| compound | symmetry | system | theory | remark | result |
|---|---|---|---|---|---|
| TiCoZn | No. 99 | - | r²SCAN | - | bulk modulus 132 GPa |
| ordered Cd₀.₇₅Zn₀.₂₅S | No. 215 | cadmium vacancy defect (v(Cd)), in the growth that favours it most | r2SCAN with HSE06 band edges | further charges may be stable | energy of formation for net charge +4 with the electron chemical potential at the VBM 1.04 eV; energy of formation for net charge +3 with the electron chemical potential at the VBM 1.05 eV; energy of formation for net charge +2 with the electron chemical potential at the VBM 1.02 eV; energy of formation for net charge 0 with the electron chemical potential at the VBM 2.37 eV; energy of formation for net charge -1 with the electron chemical potential at the VBM 3.28 eV; energy of formation for net charge -2 with the electron chemical potential at the VBM 4.52 eV |